Simulation summary

Ca<sub>2</sub>YO<sub>3</sub> [Immm, orthorhombic] by phonons alone in PBEsol, at 300 K => electron MFP at 300 K 8.8 nm
Ti<sub>3</sub>Ni<sub>4</sub>Al<sub>2</sub> [P-3m1, trigonal] by phonons alone in PBEsol, at 300 K => electron MFP at 300 K 2.1 nm